Task: estimate the PET-OMAD-S (machine-learned potential) result for CuCo₂Nb (space group Fm3̄m, #225) (under biaxial strain of +0.75% in the (001) plane).
Answer: energy relative to the unstrained cell 0.162 meV/atom and mean in-plane stress, positive in tension 0.374 GPa

Q: What does PBEsol give for HfKTe₂ (space group R3m, #160) (remark: doubtful: it relaxed to a cell whose proportions differ from the given one's by over 8%)?
A: The density of states within about 0.4 eV of the Fermi level is 0.450 states/eV per atom and the highest zone-centre vibration of the computed cell is 183.6 cm⁻¹.

Q: What does r2SCAN give for wurtzite GaP (space group P63mc)?
A: The lattice thermal conductivity in its best direction at 300 K by the Boltzmann equation in r2SCAN is 111.19 W/(m K).

Task: estimate the r2SCAN result for Cu₄MgSc₂Y (space group R3̄m, #166).
Answer: volume 17.6 Å³ per atom

Task: estimate the WC result for AuNi₃C (space group Pm3̄m, #221) (constrained to the Ni₃AuO lattice).
Answer: calculated band gap 0.00 eV

Q: What does r2SCAN give for Ba2GaF8 (space group P-1)?
A: The plasma frequency is 0.70 eV, the rms Fermi velocity is 0.66 ×10⁵ m/s, the resistivity times mean free path is 73.5 ×10⁻¹⁶ Ω m², the lowest plasma frequency is 0.31 eV, the highest plasma frequency is 1.08 eV and the resistivity times mean free path along best axis is 33.8 ×10⁻¹⁶ Ω m².

Task: estimate the r2SCAN result for a (101)-oriented surface of melilite-type ZnBa₂Ge₂O₇ (terminated by O (out of GeO) over Ba, 2 O, Ge (out of GeO) and ZnO).
Answer: surface energy 0.81 J/m²

Q: What does HSE06 give for Hf2Ru (space group I4/mmm)?
A: The density of states within about 0.2 eV of the Fermi level is 0.727 states/eV per atom and the mean Fermi velocity is 4.355 10⁵ m/s.

Task: estimate the r2SCAN result for InBiTeO₆ (space group P321, #150).
Answer: bulk modulus 139 GPa

Task: estimate the r2SCAN with HSE06 band edges result for substitutional vanadium on the Mg site in MgB₂C₂ (space group Cmce, #64) (Wyckoff position 8d at (0.15, 0, 0)).
Answer: emission width at 300 K (electron capture at charge +1) 0.30 eV

Task: estimate the HSE06 result for a neutral Ta-on-Nb antisite in TaNb4Ge3 (space group C2/c) (32-atom cell, from the pure elements) (remark: doubtful: it includes the strain energy of another functional's geometry).
Answer: formation energy 0.23 eV

Task: estimate the r2SCAN result for the (10-1) surface of SrSeO3 (space group P21/m) (ending in Se over 2 O, from the bulk band edges).
Answer: surface electron affinity 1.96 eV

Task: estimate the r2SCAN result for Al₂CaLi₂Ge₂ (space group R3̄m, #166).
Answer: field gradient Vzz (Ge) -4.24 ×10²¹ V/m², field gradient's asymmetry (Ge) 0.00, quadrupole coupling size (Ge) 20.1 MHz and highest NQR line (Ge) 3.35 MHz

Q: What does r2SCAN give for In₅Rh₆Hf (space group Cmmm, #65)?
A: The interband ε2 (3 eV) is 12 and the interband ε2 (5 eV) is 10.

Task: estimate the r2SCAN+U result for CoSrBaF₆ (space group P3̄1c, #163).
Answer: net magnetic moment 0.33 μB per atom

Q: What does r2SCAN give for Ag₈SF₆ (space group R3̄, #148)?
A: The shear modulus is 5.1 GPa, the Young's modulus is 15.0 GPa, the Poisson ratio is 0.47, the density is 7.02 g/cm³, the hydrostatic bulk modulus is 72.4 GPa and the universal anisotropy index is 2.5.